SevenNet-l3i5 (machine-learned potential) gives Sn3Si7 in I-4m2 (+1.5% uniaxial strain along [110]) a lowest zone-center optical phonon frequency (negative if imaginary) of 43.36 1/cm.
r2SCAN+rVV10 predicts that Na3BaSr2BiSb2 in Amm2, orthorhombic has a calculated direct gap Eg^dir of 1.26 eV and a calculated band gap with SOC of 0.97 eV.
r2SCAN+rVV10 gives HgGeS in Pmmn, orthorhombic a shear modulus G of 9 GPa and a Young modulus of 25 GPa.
r2SCAN+rVV10 with HSE06 band edges gives the rubidium vacancy (VRb) in rubidium disulfide (Rb2S2) in P-62m, hexagonal (Wyckoff position 3g (0.64, 0, 0.5)) (remark: further charges may be stable) a zero-phonon energy for electron capture at a centre of charge 0 of 1.26 eV, a dFC (electron capture, initial charge state 0) of 0.54 eV, a mean phonon energy Eph for capture of an electron by the 0 charge state of 47 meV, a lower bound to the Huang-Rhys S factor for electron capture at a centre in charge state 0 of 11.5, a classical electron capture barrier for charge state 0 of 0.23 eV and a luminescence band maximum for radiative capture of an electron by the defect with charge 0 of 0.71 eV.
r2SCAN predicts that Co2Ir in Cmcm, orthorhombic has a compression modulus of 243 GPa.
r2SCAN+rVV10 predicts that WTeSe in C2/m, monoclinic (at 600 kelvin) has a third-order force as a percentage of the second-order force for classical thermal displacements of 20, a percentage of the inverse lifetime of heat-carrying phonons due to four-phonon collisions of 4 and a tunnelling contribution as a percentage of thermal conductivity of 1.
r2SCAN gives the neutral rubidium vacancy (VRb) in RbAgBr3 in I4/m, tetragonal (30-atom simulation cell, with respect to the elemental phases) a defect formation enthalpy ΔHf of 4.88 eV.
r2SCAN predicts that Li4Ba3Sn8 in C2/m, monoclinic has a resistivity × MFP, worst axis of 170 ×10⁻¹⁶ Ω m².